First-principles data

r2SCAN+rVV10 run on rhombohedral BaGeF6 (01-12) covered by cubic TiCoSb (110) finished: ideal work of separation = 0.631 J m⁻², shortest interatomic distance across the interface = 2.05 angstrom, dipole potential step across the interface = 0.690 eV
r2SCAN+rVV10 run on rhombohedral KDyS2 (10-14) covered by trigonal CaCd2As2 (10-11) finished: ideal work of separation = 0.71 J m⁻², shortest interatomic distance across the interface = 2.59 angstrom, dipole potential step across the interface = 0.63 eV
r2SCAN+rVV10 run on Mo(110) on YPO4(100) (zircon structure) (remark: this method failed a lab check: a work of adhesion's change between two substrates) finished: ideal work of separation = 1.03 J m⁻², W_ad (capped at 2γ_metal) = 1.03 J m⁻², wetting angle θ = 134 degrees
r2SCAN+rVV10 run on orthorhombic RuSb2 (010) covered by hexagonal TaSi2 (10-10) (remark: this method failed a lab check: work of separation) finished: ideal work of separation = 2.03 J m⁻²
r2SCAN+rVV10 run on rhombohedral Sb2Te3 (0001) covered by rhombohedral Bi2Te2S (0001) finished: ideal work of separation = 0.315 J m⁻², shortest interatomic distance across the interface = 3.92 angstrom, dipole potential step across the interface = 0.0171 eV
r2SCAN+rVV10 run on orthorhombic Bi2TeO6 (110) covered by monoclinic La2Si2O7 (001) finished: ideal work of separation = 1.47 J m⁻², shortest interatomic distance across the interface = 2.16 angstrom
r2SCAN+rVV10 run on tetragonal Pb2ZrTiO6 (110) [perovskite (100)] covered by rock-salt LiI (100) finished: ideal work of separation = 0.898 J m⁻², shortest interatomic distance across the interface = 2.00 angstrom, dipole potential step across the interface = 0.909 eV
r2SCAN+rVV10 run on P213 RuSi(110) on Fm-3m CaF2(110) finished: ideal work of separation = 0.49 J m⁻², shortest interatomic distance across the interface = 1.72 angstrom, dipole potential step across the interface = 2.75 eV
r2SCAN+rVV10 run on Rh(111) on CeO2(110) (fluorite structure) (remark: this method failed a lab check: a work of adhesion's change between two substrates) finished: ideal work of separation = 1.71 J m⁻², W_ad (capped at 2γ_metal) = 1.71 J m⁻², wetting angle θ = 111 degrees
r2SCAN+rVV10 run on tetragonal InGaP2 (100) [zincblende (110)] covered by hexagonal K3As (0001) finished: ideal work of separation = 0.64 J m⁻², shortest interatomic distance across the interface = 2.67 angstrom, dipole potential step across the interface = -2.23 eV
r2SCAN+rVV10 run on CuZn(110) on MgO(001) (rock salt structure) (remark: this method failed a lab check: a work of adhesion's change between two substrates) finished: ideal work of separation = 0.62 J m⁻², W_ad (capped at 2γ_metal) = 0.62 J m⁻², wetting angle θ = 128 degrees
r2SCAN+rVV10 run on bcc Nb (110) covered by CsCl-type LiTl (110) finished: ideal work of separation = 2.19 J m⁻², shortest interatomic distance across the interface = 2.88 angstrom, work function difference (LiTl minus Nb) = -1.04 eV
r2SCAN+rVV10 run on P-421c Pd4Se(100) on I-4 ZnAl2Se4(100) (remark: this method failed a lab check: work of separation) finished: ideal work of separation = 1.58 J m⁻²
r2SCAN+rVV10 run on Pmn21 WTe2(001) on F-43m BP(110) (remark: this method failed a lab check: work of separation) finished: ideal work of separation = 0.32 J m⁻²
r2SCAN+rVV10 run on ilmenite-type CaSnO3 (0001) covered by trigonal SrMg2Bi2 (0001) finished: ideal work of separation = 1.07 J m⁻², shortest interatomic distance across the interface = 2.01 angstrom
r2SCAN+rVV10 run on tetragonal HfO2 (001) covered by tetragonal Cr5B3 (001) (remark: this method failed a lab check: work of separation) finished: ideal work of separation = 2.44 J m⁻²